- monoclinic Fe3NiP4 in Pm: optB88-vdW unit cell volume 94.21 Å³, number of formula units Z 1
- tetragonal HfZrCN in I41md: DFT-r2SCAN unit cell volume (Z = 4) 196.9 Å³
- monoclinic ordered Hf0.75Zr0.25MoSi in Pm: SevenNet-l3i5 (machine-learned potential) unit cell volume (12 atoms) 201.0 Å³
- CaLaGe2 in Amm2: DFT-r2SCAN cell volume 206.6 Å³, number of atoms in the cell 8
- orthorhombic MgSc2Te4 in Ama2: MACE-MPA-0 (machine-learned potential) unit cell volume 1085 Å³, number of atoms in the cell 28
- monoclinic AgAlSeS in Cc: DFT-r2SCAN unit cell volume 365.3 Å³, number of formula units Z 4
- tetragonal ordered Zr0.5Ti0.5O2 in I-4m2: DFT-PBEsol cell volume (12 atoms) 153.3 Å³
- orthorhombic CoIn2 in Fddd: DFT-r2SCAN cell volume 887.0 Å³, number of formula units Z 16
- tetragonal InGe2Bi in I-42d: r2SCAN+rVV10 cell volume (Z = 4) 486.1 Å³, volume per atom 30.38 Å³
- cubic MgTe (magnesium telluride) in Fm-3m: DFT-HSE06 unit-cell volume (Z = 4) 208.5 Å³
- monoclinic Ge4SiS6 in Cc: r2SCAN+D4 cell volume V (44 atoms) 1054 Å³
- Ca2FeO3 in P-3m1: SevenNet-0 (machine-learned potential) conventional cell volume 76.07 Å³, number of formula units Z 1